DFT results

According to r2SCAN+rVV10, 1L arsenene contacted by Cu (100) has an unrelaxed separation energy per unit area of 1.29 J/m2, a vertical distance between the monolayer and the surface of 2.23 Å, a work function Φ of the contact of 4.68 eV and a vacuum level shift on adding the 2D layer of -0.295 eV.
According to r2SCAN+rVV10, monolayer ZrS2 on W(110) (remark: the sheet didn't stay whole) has an unrelaxed separation energy per unit area of 2.71 J/m2, a vertical distance between the monolayer and the surface of 2.00 Å, a work function Φ of the contact of 4.87 eV and a vacuum level shift on adding the 2D layer of 0.0580 eV.
At the r2SCAN+rVV10 level, 1L ZrS2 contacted by In (001) shows an unrelaxed separation energy per unit area of 0.553 J/m2, a vertical distance between the monolayer and the surface of 2.90 Å, a work function Φ of the contact of 4.07 eV and a vacuum level shift on adding the 2D layer of 1.20 eV.
At the r2SCAN+rVV10 level, 1L PbI2 contacted by Bi (01-12) shows an unrelaxed separation energy per unit area of 0.226 J/m2, a work function Φ of the contact of 4.170 eV and a vacuum level shift on adding the 2D layer of -0.097 eV.
According to r2SCAN+rVV10, 1L WSSe (S side down) contacted by Al (110) has an unrelaxed separation energy per unit area of 0.588 J/m2, a vertical distance between the monolayer and the surface of 2.53 Å, a work function Φ of the contact of 4.07 eV and a vacuum level shift on adding the 2D layer of -0.410 eV.